Calculations on TeO3 (C2/m) with r2SCAN+rVV10 yield an effective mass of electrons in the layer plane of 0.41 m0, an electron DOS mass mde of 0.46 m0, an effective density of states at the conduction band edge at 300 K of 7.9e+18 cm^-3, an E_CB2 − E_CB1 of 2.81 eV, an effective mass of holes of 3.8 m0 and an in-plane hole effective mass of 5.0 m0.
With r2SCAN + spin-orbit coupling, we obtain for Na2O2Ra2S4U (No. 2) a spin splitting of the valence band of 0.00 meV, a spin-splitting parameter α of the valence band of 0.00 eV Å, a spin-splitting energy ΔE (CB) of 0.00 meV and a coefficient α of the linear-in-k spin splitting in the conduction band of 0.00 eV Å.
With r2SCAN+rVV10, we obtain for Al0.69Hf0.31O1.2N0.3 glass (remark: a learned potential made the glass; this method failed its lab check; its conductivities tend to be low) a thermal conductivity at 100 K from Allen-Feldman theory of 0.379 W/(m·K), a thermal conductivity at 150 K from Allen-Feldman theory of 0.586 W/(m·K), a thermal conductivity at 200 K from Allen-Feldman theory of 0.755 W/(m·K), a thermal conductivity at 250 K from Allen-Feldman theory of 0.885 W/(m·K), a thermal conductivity at 400 K from Allen-Feldman theory of 1.11 W/(m·K) and a thermal conductivity at 500 K from Allen-Feldman theory of 1.18 W/(m·K).
With r2SCAN+rVV10, we obtain for BeBr10Sc6 (No. 2) an average Bader volume of Be of 23.2 Å^3, an average Bader volume of Sc of 12.1 Å^3 and an average Bader volume of Br of 34.2 Å^3.
Calculations on AlO8VW2 (No. 13) with r2SCAN+U shifted to the HSE06 gap yield a long-wavelength limit of the optical refractive index n∞ of 2.43, an optical dielectric constant of 5.88, a refractive index at a wavelength of 589 nm of 2.59, a Δn (long-wavelength limit) of 0.073, a birefringence value (Δn) at λ = 589 nm of 0.335 and an optical absorption edge at 1 μm⁻¹ (direct transitions only) of 1.61 eV.
Calculations on AgBa2CaSr (No. 123) with PET-OMat-S (machine-learned potential) yield a cell volume per atom of 51.7 A^3/atom.
Calculations on Mo5V3 (No. 123) (12 GPa) with r²SCAN yield a min. optical phonon freq. at Γ (imag. as negative) of 72.75 cm^-1.
Calculations on Sr2NiV11O22 (Pm) with r2SCAN+U yield a net magnetization of 0.19 μB/atom.
With r²SCAN, we obtain for Ag5SnZn2 (No. 71) a DOS(EF) (with SOC) of 0.28 per eV per atom.
With r²SCAN, we obtain for Ba2Ag3InSn4 (P-4m2) a plasma frequency of 4.01 eV, a r.m.s. Fermi speed of 6.48 ×10⁵ m/s, a ρ0λ product of 21.9 ×10⁻¹⁶ Ω m², a lowest Drude plasma frequency of 2.38 eV, a ħω_p (max) of 4.61 eV and a figure of merit ρλ along the optimal transport axis of 17.1 ×10⁻¹⁶ Ω m².
Calculations on S8Sn2TiV (No. 164) (biaxially strained by -2.4% in the (0001) plane) with LDA yield a net magnetization of 0.08 μB/atom.
Calculations on BaBi2CaMg (No. 36) (T = 300 K) with r2SCAN+rVV10 yield a cutoff frequency for 50% of the phonon heat transport in 100 nm grains of 44 cm^-1 and a cutoff frequency for 90% of the phonon heat transport in 100 nm grains of 86 cm^-1.